Formula	Symmetry	Functional	Result
Sr2CoO4 (strontium cobalt oxide)	P2_1/c	HSE06 hybrid DFT	calculated band gap 3.03 eV
Au-Al compound Au4Al3	I4/mmm	r2SCAN meta-GGA	temperature coefficient of resistance (TCR) at 300 K 0.35 % per K; resistivity ρ at T = 77 K 3.9 μΩ cm; lowest 8 nm nanowire resistivity among the three axes at 300 K 35 μΩ cm; current-weighted average electron MFP ⟨ℓ⟩ at 300 K 14 nm; Drude scattering time τ at 300 K 12 fs; carrier thermal conductivity at 300 K according to the Wiedemann–Franz law 40 W/m·K